Calculated properties

compound, space group, case, method, remark, barrier to splitting gaseous N2 in r2SCAN [eV]
monoclinic LiMn31Si8B12, "Pm, #6", (001)-oriented surface, r²SCAN, "on the LiMn3 side of (001), with the saddle 0.72 eV below the gas", 0.00